First-principles data

* BiCs (P2$_{1}$2$_{1}$2$_{1}$, orthorhombic): HSE06+D3 total spin moment 0.00 μB/formula unit
* Al$_{8}$Au (Cmmm, orthorhombic): r2SCAN total spin moment per formula unit 0.00 μB
* AlSiY (Cmcm, orthorhombic): vdW-DF-cx net magnetic moment 0.00 μB per formula unit
* C$_{3}$N$_{3}$Nb$_{4}$Sc$_{2}$ (P-3m1, trigonal): r2SCAN net moment per formula unit 0.00 μB
* B$_{2}$MnW$_{2}$ (P4/mbm, tetragonal): r2SCAN magnetic moment per formula unit 0.00 μB
* CdInMg$_{2}$ (Fm-3m, cubic): r2SCAN magnetic moment per formula unit 0.00 μB
* Co3CuN (Pm-3m): r2SCAN net moment per formula unit 4.92 μB
* Ac$_{2}$BaLa$_{3}$Sb$_{2}$Te$_{4}$ (P4/mmm, tetragonal): r2SCAN+rVV10 net magnetic moment 0.00 μB/formula unit
* Bi$_{2}$InNa$_{2}$ (C2/m, monoclinic): r2SCAN+rVV10 net moment per formula unit 0.00 μB
* Au$_{3}$Co$_{3}$Sn$_{2}$ (P-4m2, tetragonal): PBEsol (remark: doubtful) net moment per formula unit 0.28 μB
* As$_{2}$Ba$_{2}$MnO$_{2}$Zn$_{2}$ (I4/mmm, tetragonal): optB88-vdW (remark: other calculations of this phase find no net moment) total spin moment 4.72 μB per formula unit
* CoNiSi$_{2}$ (P2$_{1}$/m, monoclinic): optB88-vdW total magnetic moment per formula unit 0.32 μB
* NiO$_{3}$Pt (Pna2$_{1}$, orthorhombic): r2SCAN+U magnetic moment 0.00 μB per formula unit
* H$_{4}$K$_{4}$O (Cm, monoclinic): vdW-DF-cx net magnetic moment 0.00 μB per formula unit
* Fe$_{12}$Hf$_{2}$P$_{7}$ (P-6, hexagonal): r2SCAN magnetic moment 0.31 μB per formula unit
* N$_{17}$Sb$_{4}$Sc$_{18}$ (P-3m1, trigonal): r2SCAN+rVV10 total spin moment 0.00 μB/formula unit